{"compound": "PtSiS", "space_group": "P213", "system": "temperature: 300", "method": "HSE", "phonon thermal conductivity in the direction of highest conductivity at 300 K from HSE06 Boltzmann transport calculations [W/m·K]": 47.23, "average lattice thermal conductivity without isotope scattering at 300 K from the Boltzmann transport equation using HSE06 [W/m·K]": 48.61, "4ph share of the total scattering rate of heat-carrying phonons at 300 K (HSE06 phonon BTE) [%]": 3.0, "mean free path above which phonons carry half of the heat at 300 K (Boltzmann transport, HSE06) [nm]": 264.5, "κ_ph(300 K) along a from HSE06 Boltzmann transport calculations [W/m·K]": 47.23, "κ_lat along the b axis at 300 K from the phonon Boltzmann equation in HSE06 [W/m·K]": 47.23}
{"compound": "Sc4SbAsSe2", "space_group": "P2/m", "method": "r²SCAN", "ε′(633 nm)": 5.7, "optical dielectric constant (imaginary part, 633 nm)": 7.8}